DFT results

- In₂V₂O₇ (Fd3̄m, cubic): r²SCAN+U+rVV10 incompressibility 221 GPa
- Sr2PdAu3Ga4 (P-4m2): r²SCAN incompressibility 79 GPa
- Tm₂MgTiO₆ (P2₁/c, monoclinic): r²SCAN incompressibility 185 GPa
- ordered Hf₀.₅Ti₀.₅CoIrZn (P4̄m2, tetragonal): r²SCAN incompressibility 185 GPa
- Zn₅Ag (P4/mmm, tetragonal): MACE-MPA-0 (machine-learned potential) (remark: doubtful: the cell is unstable against strain in DFT) incompressibility 68 GPa
- Er₂NO (R3̄m, rhombohedral): SevenNet-l3i5 (machine-learned potential) (remark: not the ground state) incompressibility 167 GPa
- Mo₅As₄ (I4/m, tetragonal): r²SCAN incompressibility 162 GPa
- SrFeF₆ (P1̄, triclinic): r²SCAN+U incompressibility 30 GPa
- titanium oxysulfate (P4/n, tetragonal): r²SCAN+U+rVV10 incompressibility 72 GPa
- Rh2O3(II)-type aluminum oxide: r²SCAN incompressibility 256 GPa [lab value: Al2O3 (corundum, R-3c): bulk modulus = 252 GPa]
- Nb4AlGeC2 (P-6m2): HISS incompressibility 212 GPa
- Hf₃Si (P4₂/n, tetragonal): r²SCAN incompressibility 134 GPa
- CdF2 (Pnma), on the lattice of CaF2: PET-MAD-S 1.6+D3(BJ) (machine-learned potential) incompressibility 83 GPa [lab value: unstrained CdF2 (Fm-3m): bulk modulus = 105.4 GPa (adiabatic)]
- LiTaPtZn (F4̄3m, cubic): HSE incompressibility 173 GPa
- Pt₂AuCuPd₄ (I4/mmm, tetragonal): PET-OMAD-S (machine-learned potential) incompressibility 209 GPa
- WPt₄Ir₃ (I4/mmm, tetragonal): PET-OMat-S (machine-learned potential) incompressibility 284 GPa